First-principles data

1. glassy Ta₀.₅Bi₀.₄₅Ge₀.₀₅O₂.₀₂₅: r2SCAN+rVV10 (remark: a learned potential made the glass) amorphous limit of thermal conductivity (Cahill–Pohl) at 300 K 0.58 W m-1 K-1, κ_min (Cahill-Pohl, high-T limit) 0.61 W m-1 K-1, longitudinal elastic wave speed 3.17 km s⁻¹, transverse sound velocity 1.75 km s⁻¹
2. V₂RbBr₆ (C2/m): r²SCAN Curie temperature 69 K, mean-field critical temperature 159 K, ΘCW 159 K
3. CrLaOSe₂ (C2/m): r²SCAN net magnetization 0.0 Bohr magnetons per atom
4. KOH (P21/c): r²SCAN ion-clamped dielectric constant 2.37, ionic contribution to the dielectric constant 5.40, index of refraction (n) 1.54, birefringence δ 0.015, optical reflectivity at photon energies below Eg 0.045, electronic polarizability 3.04 Å³ per formula unit [experiment: KOH (orthorhombic): refractive index 1.497 (at 589 nm, greatest principal value)]
5. hafnium monoxide (P6̄2m), -3% uniaxial strain along [11-20], other dimensions held: GGA-PBEsol calculated electronic band gap 0.0 eV
6. MgTi₄SiC₂ (P6̄m2): DFT-LDA formation energy per atom -0.7 eV/atom
7. DyLiGe (P6̄2m): r²SCAN CIELAB lightness 76, CIE 1976 a* coordinate 1, b* coordinate in CIELAB colour space -3, CIELAB chroma C* 3
8. PaCsSe₂Cl (P2₁/m): r2SCAN+rVV10 electron effective mass m* 26.00 m₀